Calculated properties

r²SCAN run on PtErSi (Pnma, No. 62) finished: average Bader volume of Er = 14.6 Å3, average Bader volume of Pt = 24.4 Å3, average Bader volume of Si = 15.4 Å3
r2SCAN with HSE06 band edges run on half-Heusler RuNbSb (F-43m, No. 216), nitrogen at the antimony position, in the growth that favours it most finished: formation energy with the Fermi level at midgap = 6.35 eV
HSE run on PtNiTeO6 (P4_2nm, No. 102) finished: size of the largest magnetic moment inside any nickel atomic sphere = 1.70 μ_B
r2SCAN+rVV10 run on monoclinic Sc2Si2O7(110) on tetragonal GeO2(100) finished: interfacial work of separation = 0.47 J m⁻², shortest distance across the interface = 1.95 Å, interfacial dipole shift = -0.95 eV
r²SCAN run on InCu7 (Fm-3m, No. 225) finished: enthalpy of formation = 0.04 eV/atom
r²SCAN run on Tl3Sr5 (I4/mcm, No. 140) finished: enthalpy of formation = -0.41 eV/atom
r2SCAN+rVV10 run on Er3DyNa4Se8 (R-3m, No. 166) finished: CBM effective mass = 0.51 m_e
r²SCAN run on Cu5Zn4Si (I4/mmm) finished: theoretical bandgap = 0.00 eV
r2SCAN+U run on olivine-type lithium nickel phosphate finished: volumetric mass density = 3.88 g/cm^3, energy above the convex hull of competing phases = -14 meV per atom
HSE run on RbN2H6Br (C2/c, No. 15) finished: theoretical direct band gap = 5.38 eV, theoretical band gap including spin-orbit coupling = 5.30 eV
GGA-PBEsol run on Li2ReBr4Cl2 (P-1) (remark: not the ground state; doubtful: it includes the strain energy of another functional's geometry) finished: mixing energy relative to Li2ReCl6 and Li2ReBr6 in the R-3 structure = 3.091 meV per atom
HSE run on GaAlRh3Fe (I4/mmm, No. 139) finished: enthalpy of formation = -0.95 eV/atom
r2SCAN+rVV10 run on In2SeS (R3m) finished: elastic constant C11 = 80.5 GPa, elastic constant C12 = 32.4 GPa, elastic constant C13 = 20.1 GPa, elastic constant C33 = 45.0 GPa, elastic constant C44 = 14.8 GPa, elastic constant C14 = 0.3 GPa
r2SCAN+rVV10 run on Ba3TiAs3 (Cmce) finished: titanium electric field gradient (V_zz) = -1.52 ×10²¹ V/m², η_Q(Ti) = 0.71, magnitude of C_Q(Ti) = 9.08 MHz, position of the highest-frequency peak in the titanium NQR spectrum = 1.84 MHz
r2SCAN with HSE06 band edges run on Al3ScC3 (P6_3/mmc, No. 194), boron at the carbon position, site 4f at 1/3 2/3 0.09, in the growth that favours it most finished: formation energy with the Fermi level at midgap = 1.01 eV
r2SCAN+rVV10 run on C2H6BaN8O4 (C2/c, No. 15) finished: 2p orbital population per N atom (occupied states) = 3.4, DOS-weighted average of E − E_VBM over occupied N 2p states = -4.71 eV, 1s orbital population per H atom (occupied states) = 0.4, DOS-weighted average of E − E_VBM over occupied H 1s states = -7.61 eV
GGA-PBEsol run on ZrSn2 (Cmcm) finished: lowest zone-centre optic mode frequency (negative when imaginary) = 72.82 cm^-1
r2SCAN+rVV10 run on InHg2AgS4 (I-42m, No. 121), (110) surface, terminated by AgInS2 over Hg2S2, from the bulk band edges finished: surface IP = 5.66 eV
r²SCAN run on In2RhBa6 (P2_1/c, No. 14) finished: logarithmic derivative of the magnetic moment with respect to volume = 0.85, bulk modulus = 13.9 GPa
r2SCAN+U, scaled to measurement run on K2MgMo2O8·2H2O (P-1, No. 2) finished: E_em(Mn²⁺) from r²SCAN+U = 1.69 eV
r²SCAN run on NASICON NZP, at 300 K finished: cubic-to-harmonic force ratio in percent at classical thermal displacements = 13
r²SCAN run on MgGa2GeN4 (I-42m) finished: average volume per atom = 11.5 Å^3/atom
r²SCAN run on Al7InY12 (I4/mcm, No. 140) finished: bulk elastic modulus = 59 GPa
r²SCAN run on In2RuNbO8 (P2/c) finished: average volume per atom = 11.9 Å^3/atom
r2SCAN + spin-orbit coupling run on Fe9Mo2Sc (R-3m, No. 166) finished: local orbital moment on Sc for spin quantisation along the c axis = -0.003 μ_B, orbital moment μ_L of Sc for spins parallel to the a axis = -0.002 μ_B
r²SCAN run on Nb3ZnSe6 (P6_322, No. 182) finished: volumetric mass density = 6.56 g/cm^3, energy above the convex hull of competing phases = 40 meV per atom, cohesive energy per atom = 4.55 eV/atom, DOS at E_F = 0.36 per eV per atom
r²SCAN run on Sr2CdUO6 (P21/c) finished: uranium electric field gradient (V_zz) = 8.31 ×10²¹ V/m², η_Q(U) = 0.20
r2SCAN+rVV10 run on Sr3MnAs3 (Pnma) finished: mean atoms-in-molecules (AIM) charge on Sr = 1.40 e, mean atoms-in-molecules (AIM) charge on Mn = 0.77 e, mean atoms-in-molecules (AIM) charge on As = -1.66 e
HSE run on rhombohedral caesium germanium chloride, (11-20) surface, terminated by Cl over CsGeCl, from the bulk band edges finished: surface EA = 2.90 eV
r²SCAN run on Sn4Pd3Ir (Pm, No. 6), 119Sn Mössbauer spectrum finished: average isomer shift relative to CaSnO3 or SnO2 = 1.81 mm/s
r²SCAN run on Pt2TiCa (P4/mmm, No. 123) finished: average volume per atom = 18.4 Å^3/atom
r²SCAN run on Ta2Ni2Ir (P4/mbm) finished: mean atoms-in-molecules (AIM) charge on Ta = 1.52 e, mean atoms-in-molecules (AIM) charge on Ni = -0.91 e, mean atoms-in-molecules (AIM) charge on Ir = -1.22 e